{"compound": "MnPt2O6", "space_group": "P-31m", "method": "r2SCAN meta-GGA", "cell volume [Å³]": 90.72, "number of formula units Z": 1, "volume per atom [Å³]": 10.08}
{"compound": "Sn2SiS2Se4", "space_group": "P3m1", "method": "r²SCAN+rVV10", "cell volume [Å³]": 212.6, "number of atoms in the cell": 9}
{"compound": "UAs2", "space_group": "P4/nmm", "method": "vdW-DF2", "cell volume [Å³]": 148.0, "number of formula units Z": 2}
{"compound": "K2EuF5", "space_group": "Pnma", "method": "r2SCAN meta-GGA", "cell volume [Å³]": 524.8, "number of atoms in the cell": 32}
{"compound": "cubic perovskite CsPbI3", "method": "r2SCAN meta-GGA", "cell volume [Å³]": 254.5, "number of formula units Z": 1}
{"compound": "Cd2BeO3", "space_group": "Pca21", "method": "r2SCAN meta-GGA", "cell volume [Å³]": 794.9, "number of formula units Z": 12}
{"compound": "Ag12SnGeS2O16", "space_group": "I-4m2", "method": "GGA-PBEsol", "cell volume [Å³]": 883.9, "number of formula units Z": 2, "volume per atom [Å³]": 13.81}
{"compound": "fluorite-type LaH2", "method": "GGA-PBEsol", "cell volume [Å³]": 175.2, "number of atoms in the cell": 12, "volume per atom [Å³]": 14.60}